CaBe2Sb2 in P-3m1 was studied in r2SCAN+D3(BJ), where its hole effective mass (harmonic mean over directions) equals 0.185 m₀.
Within r²SCAN, CdZn2SeTe2 in Cm is found to have a hole effective mass (harmonic mean over directions) of 0.243 m₀.
ZrSnS3Te in P1 (3 + 3 superlattice) was studied in GGA-PBE, where its hole effective mass (harmonic mean over directions) equals 4.002 m₀.
Within GGA-PBEsol, GaAl5As6 in Pmm2 (+2% uniaxial strain along [010]) is found to have a hole effective mass (harmonic mean over directions) of 0.201 m₀, an energy difference ΔE with respect to the unstrained lattice of 2.886 meV/atom and a longitudinal stress in uniaxial tension (+) or compression (−) of 2.028 GPa.
Within GGA-PBE, Ti3SiO8 in C2/m (on the lattice of Sn3SiO8) is found to have a hole effective mass (harmonic mean over directions) of 2.191 m₀.
Within PBE+D3(BJ), RbAgO in I4/mmm (keeping the CsAgO lattice) (remark: doubtful) is found to have a hole effective mass (harmonic mean over directions) of 3.889 m₀.
MgZnO2 in P63mc was studied in GGA-PBEsol, where its hole effective mass (harmonic mean over directions) equals 0.743 m₀.
Within GGA-PBEsol, MgGeO3 in R-3c (remark: doubtful) is found to have a hole effective mass (harmonic mean over directions) of 1.037 m₀.
AlBP2 in P3m1 (+1% (11-20) biaxial strain, out-of-plane dimension fixed) was studied in LDA (remark: doubtful: the gap is so narrow that the bands may be inverted), where its hole effective mass (harmonic mean over directions) equals 0.402 m₀.
Within GGA-PBE, SnGeSi2O8 in P1 (remark: doubtful) is found to have a hole effective mass (harmonic mean over directions) of 2.969 m₀.
Within GGA-PBE, SrMg2N2 in P-3m1 is found to have a hole effective mass (harmonic mean over directions) of 0.491 m₀.
Within LDA, Na5Li3Te4 in P-43m is found to have a hole effective mass (harmonic mean over directions) of 0.559 m₀, a GH of 11.96 GPa, a Hill-averaged Young's modulus of 30.96 GPa, a highest Gamma-point phonon wavenumber of the calculated cell of 285.3 cm^-1, an alloy formation enthalpy from the Fm-3m parent compounds Li2Te and Na2Te of 39.58 meV/atom and a VRH Poisson's ratio of 0.294.
antiperovskite potassium auride oxide was studied in LDA (remark: doubtful), where its hole effective mass (harmonic mean over directions) equals 1.887 m₀.
Within GGA-PBEsol, delafossite CuGaO2 in R-3m (+2.4% uniaxial strain along [0001]) (remark: doubtful) is found to have a hole effective mass (harmonic mean over directions) of 1.066 m₀.
Within GGA-PBEsol, NaLi2As in Fm-3m is found to have a hole effective mass (harmonic mean over directions) of 0.272 m₀, a GH of 26.95 GPa, a Hill-averaged Young's modulus of 64.67 GPa, an elastic stiffness c11 of 64.03 GPa and an elastic stiffness c12 of 21.84 GPa.
GaAlB2N4 in Cm was studied in r²SCAN, where its hole effective mass (harmonic mean over directions) equals 0.673 m₀.
YScInN3 in Cm was studied in GGA-PBE (remark: doubtful), where its hole effective mass (harmonic mean over directions) equals 0.403 m₀.
Within GGA-PBE, InAlP2 in P3m1 (-1.5% biaxial strain in the (0001) plane) is found to have a hole effective mass (harmonic mean over directions) of 0.294 m₀, an energy difference ΔE with respect to the unstrained lattice of 5.265 meV/atom and a half-trace of the in-plane stress tensor (compression negative) of -2.422 GPa.
CaMoO4 in I41/amd was studied in GGA-PBE (remark: doubtful), where its hole effective mass (harmonic mean over directions) equals 7.903 m₀.
Mg2SiGeO6 in R3 was studied in GGA-PBEsol, where its hole effective mass (harmonic mean over directions) equals 2.129 m₀, its GH equals 111.6 GPa, its Hill-averaged Young's modulus equals 279.8 GPa, its highest Gamma-point phonon wavenumber of the calculated cell equals 729.4 cm^-1, its alloy formation enthalpy from the R-3 parent compounds MgGeO3 and MgSiO3 equals 5.591 meV/atom and its VRH Poisson's ratio equals 0.253.
Within LDA, WMoTe4 in Pmmn (-0.75% uniaxial strain along [001]) (remark: doubtful) is found to have a hole effective mass (harmonic mean over directions) of 1.328 m₀.
CuAu-ordered InGaP2 in P-4m2 (+2% biaxial strain in the (001) plane) was studied in rSCAN, where its hole effective mass (harmonic mean over directions) equals 0.200 m₀, its energy difference ΔE with respect to the unstrained lattice equals 6.699 meV/atom and its half-trace of the in-plane stress tensor (compression negative) equals 2.235 GPa.
anti-CdCl2-type cesium oxide (at a pressure of 4.5 GPa) was studied in GGA-PBEsol, where its hole effective mass (harmonic mean over directions) equals 1.121 m₀, its GH equals 11.98 GPa, its Hill-averaged Young's modulus equals 32.58 GPa, its elastic stiffness c11 equals 50.59 GPa and its elastic stiffness c12 equals 29.38 GPa.
Au2S in Pn-3m was studied in GGA-PBE, where its hole effective mass (harmonic mean over directions) equals 0.526 m₀.
Within GGA-PBE, Ga4P3As in Amm2 is found to have a hole effective mass (harmonic mean over directions) of 0.161 m₀.
Within r²SCAN, boron nitride in P-6m2 (-3% isotropic strain within the (0001) plane) (remark: doubtful) is found to have a hole effective mass (harmonic mean over directions) of 0.906 m₀.
Sr4SeO3 in Pm-3m was studied in GGA-PBEsol, where its hole effective mass (harmonic mean over directions) equals 0.636 m₀, its GH equals 45.82 GPa, its Hill-averaged Young's modulus equals 112.3 GPa, its highest Gamma-point phonon wavenumber of the calculated cell equals 288.7 cm^-1, its VRH Poisson's ratio equals 0.226 and its polycrystalline longitudinal elastic wave velocity vl equals 5.223 km s⁻¹.
Within GGA-PBE, Ca3In2N4 in C2/c is found to have a hole effective mass (harmonic mean over directions) of 0.396 m₀.
Within PBE+D3, magnesite (magnesium carbonate) is found to have a hole effective mass (harmonic mean over directions) of 3.293 m₀.
Within LDA, a sheet of CdH2O2 in P-3m1 (4 layers) (remark: doubtful) is found to have a hole effective mass (harmonic mean over directions) of 1.013 m₀.
Within LDA, SnPbZr2O6 in Pmm2 is found to have a hole effective mass (harmonic mean over directions) of 0.579 m₀.